Simulation summary

monoclinic W₃Te₅S (No. 8)
functional: rVV10
unit-cell volume: 460.6 Å³
number of formula units Z: 2

orthorhombic YCdTlPb (No. 47)
functional: r²SCAN
unit-cell volume: 103.8 Å³
number of formula units Z: 1

zinc-blende SiGe (F-43m)
functional: GFN1-xTB (tight binding)
unit-cell volume: 185.1 Å³
number of formula units Z: 4
volume per atom: 23.13 Å³

tetragonal NdSmMn₄Ge₄ (No. 123)
functional: r²SCAN
unit-cell volume: 188.0 Å³
number of formula units Z: 1